Computed values

r²SCAN run on BGaNP (space group P3m1, no. 156) finished: electron effective mass = 0.24 m_e
GGA-PBEsol run on silicon(IV) sulfide (SiS2) (space group P3221, no. 154) finished: electron effective mass = 0.52 m_e
r2SCAN+rVV10 run on half-Heusler RuTeZr finished: electron effective mass = 0.51 m_e
LAK run on corundum-type diindium trioxide (space group R-3c, no. 167), (0001) in-plane biaxial strain of +2.4% finished: electron effective mass = 0.18 m_e [measured: unstrained In2O3 (Ia-3): electron mass 0.3 m_e (density-of-states)]
LDA run on alpha-copper(I) gallium oxide, uniaxially strained by +3.6% along [0001], zero transverse strain finished: electron effective mass = 0.42 m_e
r²SCAN run on zinc-blende AlAs (space group F-43m) finished: electron effective mass = 0.31 m_e [measured: electron mass 0.35 m_e (zincblende, 300 K)]
PBEsol+D3(BJ) run on Bi2CaMg2 (space group P-3m1, no. 164) (remark: doubtful) finished: electron effective mass = 0.05 m_e
GGA-PBE run on MgZn3O4 (space group P-43m) finished: electron effective mass = 0.20 m_e
GGA-PBEsol run on ceria (ceric oxide), (001) in-plane biaxial strain of -1.5% (remark: doubtful) finished: electron effective mass = 3.03 m_e
rev-vdW-DF2 run on plumbous iodide (PbI2) (space group Cmce, no. 64), two-dimensional crystal, layer count 2 finished: electron effective mass = 0.25 m_e
GGA-PBEsol run on B3 aluminium antimonide, [111] axis strained uniaxially by +1.5% finished: electron effective mass = 0.34 m_e [measured: unstrained AlSb (zincblende, F-43m): electron mass 0.29 m_e (conductivity)]
r2SCAN+rVV10 run on AgGaTeSe (space group Pna21) finished: electron effective mass = 0.10 m_e
GGA-PBEsol run on AlN3Sc2 (space group I4/mmm, no. 139), [001] axis strained uniaxially by +4.5% (remark: doubtful: the gap is so narrow that the bands may be inverted) finished: electron effective mass = 0.18 m_e
r2SCAN+rVV10 run on AgFe2GaTe4 (space group I-42m) finished: electron effective mass = 1.13 m_e
r²SCAN run on Tl2TeO3 (space group P63) finished: electron effective mass = 0.88 m_e
GGA-PBE run on 3C-carborundum, (110) in-plane biaxial strain of +1.5% finished: electron effective mass = 0.30 m_e [measured: unstrained SiC (zincblende, F-43m): electron mass 0.31 m_e]
r2SCAN+rVV10 run on BS (space group P-3m1) finished: electron effective mass = 0.46 m_e
r²SCAN run on MgCdO2 (space group R-3m) finished: electron effective mass = 0.26 m_e
PBE+D3(BJ) run on ordered MoSe0.5Te1.5 (space group P3m1, no. 156), (0001) in-plane biaxial strain of -0.75% finished: electron effective mass = 0.45 m_e
LDA run on elpasolite Cs2NaYF6 (space group Fm-3m) finished: electron effective mass = 0.60 m_e
GGA-PBE run on BaZnO2 (space group P3121) finished: electron effective mass = 0.38 m_e
GGA-PBEsol run on sphalerite (zinc monosulfide), (001) in-plane biaxial strain of +0.8% finished: electron effective mass = 0.17 m_e [measured: unstrained ZnS (zincblende, F-43m): electron mass 0.3 m_e (298 K)]
r2SCAN+rVV10 run on Cs2HfCl6 (space group Fm-3m) finished: electron effective mass = 2.26 m_e
r²SCAN run on CaGa2O6Si (space group P-1, no. 2) finished: electron effective mass = 0.41 m_e